First-principles data

With r2SCAN+rVV10, we obtain for BeSbF5 (Pnma, No. 62) a unit cell volume of 419.7 Å³, a number of atoms in the cell of 28 and a volume per atom of 14.99 Å³.

Calculations on IrMgKH6 (P312, No. 149) with DFT-r2SCAN yield a cell volume (Z = 1) of 113.8 Å³.

With DFT-PBE, we obtain for InLu3O (Pm-3m, No. 221) a cell volume of 102.2 Å³, a number of formula units Z of 1 and a volume per atom of 20.43 Å³.

With r2SCAN+D3(BJ)-ATM+SOC, we obtain for V5Ge (Cmmm, No. 65) a volume of the conventional unit cell (Z = 2) of 158.2 Å³.

Calculations on Ni2La2BaO7 (I4/mmm, No. 139) with r2SCAN+rVV10 yield a unit cell volume of 302.9 Å³ and a number of atoms in the cell of 24.

Calculations on AlBe3Pd2Rh2 (P4/mmm, No. 123) with DFT-r2SCAN yield a volume of the unit cell of 93.04 Å³, a number of formula units Z of 1 and a volume per atom of 11.63 Å³.

With r2SCAN+rVV10, we obtain for Mn3(P2S6)S (P3m1) a cell volume (12 atoms) of 266.0 Å³ and a volume per atom of 22.17 Å³.

With DFT-r2SCAN, we obtain for KBS2O8 (P-4, No. 81) a cell volume (12 atoms) of 161.5 Å³.

With DFT-r2SCAN, we obtain for cadmium oxide (CdO) (P3m1, No. 156) a unit cell volume of 195.6 Å³, a number of atoms in the cell of 12 and a volume per atom of 16.30 Å³.

Calculations on CaYB8 (Cmmm) with DFT-r2SCAN yield a unit cell volume (40 atoms) of 410.4 Å³.

Calculations on CuAu-I ordered InGaAs2 (P-4m2) with DFT-PBEsol yield a cell volume V of 101.4 Å³ and a number of formula units Z of 1.

Calculations on Lu2CaS4 (Fd-3m) with DFT-PBE yield a conventional cell volume (56 atoms) of 1453 Å³.

Calculations on ZnCu2Ca2O2S2 (I4/mmm, No. 139) with DFT-PBEsol yield a unit cell volume of 254.1 Å³, a number of atoms in the cell of 18 and a volume per atom of 14.12 Å³.

Calculations on Co7Mn (Fm-3m, No. 225) with DFT-PBEsol yield a unit cell volume (Z = 4) of 332.0 Å³.

With DFT-HSE06, we obtain for In3AlN2As2 (P3m1) a conventional cell volume (8 atoms) of 158.9 Å³ and a volume per atom of 19.86 Å³.

With DFT-PBEsol, we obtain for B1 cadmium telluride a unit cell volume (Z = 4) of 212.7 Å³ and a volume per atom of 26.59 Å³.